Calculated properties

r²SCAN run on SrAc2H4S2 (I4/mmm) finished: S quadrupolar coupling magnitude = 1.02 MHz, highest NQR transition frequency for S = 0.510 MHz
r²SCAN run on rhombohedral Au9 Ba1 In2 (R-3m) finished: In quadrupolar coupling magnitude = 56.5 MHz, highest NQR transition frequency for In = 9.42 MHz
r2SCAN+U+rVV10 run on CoOF3 (C2/m) finished: O quadrupolar coupling magnitude = 8.55 MHz, highest NQR transition frequency for O = 2.56 MHz
r2SCAN+rVV10 run on rhombohedral La3 Pa1 Rb3 S8 (R-3m) finished: La quadrupolar coupling magnitude = 40.5 MHz, highest NQR transition frequency for La = 8.64 MHz
r²SCAN run on orthorhombic Co1 Ga4 Th1 (Cmcm) finished: Co quadrupolar coupling magnitude = 25.0 MHz, highest NQR transition frequency for Co = 5.34 MHz
r2SCAN+U run on Sr2Co(OH)6 (P21/c) finished: Co quadrupolar coupling magnitude = 110 MHz, highest NQR transition frequency for Co = 23.5 MHz
r2SCAN+U run on tetragonal Al1 Co1 Cu1 O4 (P4_122) finished: Co quadrupolar coupling magnitude = 17.3 MHz, highest NQR transition frequency for Co = 3.57 MHz, main component V_zz of the EFG tensor at Al = -0.60 ×10²¹ V/m², η_Q(Al) = 0.32, Al quadrupolar coupling magnitude = 2.13 MHz, highest NQR transition frequency for Al = 0.627 MHz
r²SCAN run on tetragonal Nb1 Pd5 Zn1 (P4/mmm) finished: Zn quadrupolar coupling magnitude = 4.19 MHz, highest NQR transition frequency for Zn = 1.26 MHz
r2SCAN+U+rVV10 run on monoclinic Br4 Ca1 Mn1 (C2/m) finished: Mn quadrupolar coupling magnitude = 8.09 MHz, highest NQR transition frequency for Mn = 2.29 MHz
r²SCAN run on trigonal F6 Na1 Pb1 Rb1 (P312) finished: Na quadrupolar coupling magnitude = 1.05 MHz, highest NQR transition frequency for Na = 0.526 MHz, main component V_zz of the EFG tensor at Pb = 4.92 ×10²¹ V/m², η_Q(Pb) = 0.00, main component V_zz of the EFG tensor at F = 13.0 ×10²¹ V/m², η_Q(F) = 0.06
r2SCAN+U run on orthorhombic Cr1 O5 V1 (Pnma) finished: V quadrupolar coupling magnitude = 2.88 MHz, highest NQR transition frequency for V = 0.585 MHz
r²SCAN run on TaPtCu (Imm2) finished: Ta quadrupolar coupling magnitude = 132 MHz, highest NQR transition frequency for Ta = 25.7 MHz, main component V_zz of the EFG tensor at Cu = 1.13 ×10²¹ V/m², η_Q(Cu) = 0.63